Calculated properties

monoclinic titanium sulfide (TiS2) (space group P21/c) was studied in GFN1-xTB (tight binding), where its unit cell volume (Z = 4) equals 208.1 Å³.

monoclinic gallium iodide (GaI2) (space group C2) was studied in PET-OMat-S (machine-learned potential), where its unit cell volume (Z = 4) equals 568.2 Å³ and its volume per atom equals 47.35 Å³.